DFT results

Formula	Space group	Method	Remark	Result
CrNb2O6	Cmc21	r2SCAN+U	-	max. atomic moment 3.08 Bohr magnetons; saturation magnetisation μ_0M_s 0.00 T; energetic preference for ferromagnetism over the lowest-lying alternative ordering -2 meV per magnetic atom
Mn3Fe2B2	C2/c	r²SCAN	the magnetic order is undecided	max. atomic moment 2.95 Bohr magnetons; saturation magnetisation μ_0M_s 2.10 T; abs(P(EF)) 38 %; energetic preference for ferromagnetism over the lowest-lying alternative ordering 3 meV per magnetic atom
NaCuMoO₄(OH)	#62	r²SCAN	-	max. atomic moment 0.68 Bohr magnetons; saturation magnetisation μ_0M_s 0.00 T; energetic preference for ferromagnetism over the lowest-lying alternative ordering -4 meV per magnetic atom
Ta₂WFe	#225	r²SCAN	the magnetic order is undecided	max. atomic moment 1.66 Bohr magnetons; saturation magnetisation μ_0M_s 0.00 T; abs(P(EF)) 0.0 %; energetic preference for ferromagnetism over the lowest-lying alternative ordering -3.2 meV per magnetic atom